First-principles data

With GGA-PBE, we obtain for Cd7MgSe8 (P3m1, no. 156) a unit cell volume of 476.2 Å³ and a number of formula units Z of 1. Calculations on CdGaIr2 (Fm-3m, no. 225) with PET-MAD-S 1.6 (machine-learned potential) yield a unit cell volume of 243.6 Å³ and a number of atoms in the cell of 16. With r²SCAN, we obtain for La3O3Sb (C2/c, no. 15) a volume of the conventional unit cell (Z = 8) of 1366 Å³. Calculations on FeMnNi2 (Imm2, no. 44) with MEAM (force field) yield a unit-cell volume of 92.74 Å³ and a number of formula units Z of 2.